Calculated properties

Rb2BeCl4 (P21/m) by r2SCAN+rVV10 => electron mass (at 8° from [10−1]) 0.42 m_e, electron mass (across that direction) 0.44 m_e
VScCsF$_6$ (Imma, No. 74) by r2SCAN+U => effective density of valence states at 300 K 2.7e+20 per cm³, distance to the next valence band of its spin 0.18 eV
BeHgSe$_2$ (I-42d, No. 122) by r2SCAN shifted to the HSE06 gap => calculated onset above band gap 0.11 eV, onset of direct absorption at 10 per μm 2.99 eV, direct absorption at 589 nm 2.8 per μm, efficiency of an ideal solar cell 0.5 μm thick by direct absorption 22.5 %
W3VCN (Imm2), +3% biaxial strain in the (010) plane by PET-MAD-S 1.6 (machine-learned potential) => volume 12 Å³ per atom
ZnMnSc$_2$C (P4/mmm, No. 123) by r²SCAN => largest spin moment within a sphere 2.91 μB
La$_4$Si$_2$O$_7$Se$_3$ (I4$_1$/amd, No. 141) by r²SCAN => volume 17 Å³ per atom
Sn$_4$In$_2$Ca$_3$ (C2/m, No. 12) by r²SCAN => nearest neighbours (In–Sn) 2.88 Å, nearest neighbours (Sn–Sn) 2.92 Å, nearest neighbours (Ca–Sn) 3.17 Å
Sm4MgRh (F-43m) by r²SCAN => mean Bader charge (Sm) 0.74 e, mean Bader charge (Mg) -0.65 e, mean Bader charge (Rh) -2.19 e
RuLa$_2$P (Amm2, No. 38) by HSEsol => density of states within about 0.2 eV of the Fermi level 0.521 states/eV per atom, mean Fermi velocity 4.005 10⁵ m/s
a-O$_{0.6667}$Si$_{0.3333}$, C$_\text{Si}$ by HSE06 (remark: this method missed its lab check; a learned potential made the glass; HSE06 spreads holes too much in silica; often inside a band) => standard deviation over sites of the vertical level above valence band (charge -1 to -2) 0.12 eV
ZrHfO$_4$ (Pc, No. 7), Sr$_\text{Hf}$-Mg$_\text{Hf}$ pair, an ordered alloy by PBE0 (remark: the host may rearrange around Mg_Hf–Sr_Hf(-2)) => transition level above valence band (0/-2) 1.51 eV, transition level above valence band (-2/-4) 2.39 eV
RhCuS$_2$ (R-3m, No. 166) by HSE06 => calculated band gap 1.7 eV
ThCr2Si2-type Co$_2$LaP$_2$ (I4/mmm, No. 139), at 4 GPa by PBEsol => lowest optical phonon at the zone centre (negative if imaginary) 129.9 cm⁻¹
Mn$_2$CaAs$_2$ (P4/nmm, No. 129) by r²SCAN (remark: not the ground state; doubtful) => density of states within about 0.2 eV of the Fermi level 0.408 states/eV per atom
ScLa$_4$SbSe$_2$ (P2/m, No. 10) by PBEsol => density of states within about 0.2 eV of the Fermi level 1.165 states/eV per atom, shear modulus (Hill average) 20.91 GPa, Young's modulus (Hill average) 55.44 GPa, Poisson's ratio (Hill average) 0.326, longitudinal speed of sound in a polycrystal 3.620 km/s, transverse speed of sound in a polycrystal 1.841 km/s
SnCdAg$_2$Se$_2$S$_2$ (Fmm2, No. 42), p-type conduction by r2SCAN+SOC (remark: The undoped crystal's own electrons and holes change the coefficient by 10 μV/K or more up to 10¹⁹ per cm³ at 600 K and up to 10²⁰ at 900 K, and the second set's often at heavier doping and lower temperature too. Those values, of which some even have their sign reversed, hang on the gap, and on giving electrons and holes the same relaxation time. r2SCAN usually makes a gap too narrow. HSE06 gives these bands a gap of 0.91 eV) => highest power factor over relaxation time (300 K) 16 ×10¹⁰ W/(m K² s), highest power factor over relaxation time (600 K) 40 ×10¹⁰ W/(m K² s), highest power factor over relaxation time (900 K) 60 ×10¹⁰ W/(m K² s)
Ga$_4$AgRh$_5$ (P4/mmm, No. 123) by r²SCAN (remark: metallic, and in good metals electrons carry most of the heat) => bulk over shear modulus 2.39, longitudinal sound speed 5.28 km/s, transverse sound speed 2.74 km/s, mean sound speed 3.06 km/s, Debye temperature 379 K, minimum lattice thermal conductivity 1.0 W/(m K)
PaRbO$_3$ (Pm-3m, No. 221) by r2SCAN+SOC => valence split off energy 1.64 eV, valence spin splitting 0.00 meV, valence spin splitting coefficient α 0.00 eV Å, conduction spin splitting 0.00 meV, conduction spin splitting coefficient α 0.00 eV Å
RhPSe (P2$_1$3, No. 198), at 300 K by r²SCAN => cubic forces at classical thermal displacements percent of harmonic 10, four phonon percent of heat carrying phonons scattering 2, tunnelling percent of conductivity 0.00
Ga$_3$P$_2$As (Pmn2$_1$, No. 31) by PBEsol => lowest optical phonon at the zone centre (negative if imaginary) 64.45 cm⁻¹, mean lattice thermal conductivity at 300 K 33.90 W/(m K), mean lattice thermal conductivity at 300 K with a single isotope of each element 34.86 W/(m K)
B$_5$N$_3$AsP (Amm2, No. 38) by PET-OMAD-S (machine-learned potential) => shear modulus (Hill average) 58.79 GPa, Young's modulus (Hill average) 155.3 GPa, highest zone-centre vibration of the computed cell 1431 cm⁻¹, Poisson's ratio (Hill average) 0.321, longitudinal speed of sound in a polycrystal 8.354 km/s, transverse speed of sound in a polycrystal 4.291 km/s
InB$_5$O$_{10}$H$_2$ (C2, No. 5) by r²SCAN => field gradient Vzz (In) -7.18 ×10²¹ V/m², field gradient's asymmetry (In) 0.18, quadrupole coupling size (In) 134 MHz, highest NQR line (In) 22.3 MHz, field gradient Vzz (H) 1.23 ×10²¹ V/m², field gradient's asymmetry (H) 0.39
YMoO3 (Pnma) by spin-polarised G0W0@HSE06 (with r2SCAN+U's spin-orbit coupling added) => splitting of the conduction edge between the spins by G0W0 from HSE06 with spin-orbit coupling 0.00 eV, band gap by G0W0 from HSE06 with spin-orbit coupling 3.19 eV, margin from the conduction edge up to the lowest empty d level by G0W0 from HSE06 with spin-orbit coupling 0.00 eV
Pd3Cu2Zn (P-3m1) by r²SCAN => electrons per atom (filled shells, Pd 4d) 9.5, band centre from the Fermi level (filled shells, Pd 4d) -2.83 eV, electrons per atom (filled shells, Cu 3d) 9.8, band centre from the Fermi level (filled shells, Cu 3d) -2.18 eV, electrons per atom (filled shells, Zn 3d) 10, band centre from the Fermi level (filled shells, Zn 3d) -7.12 eV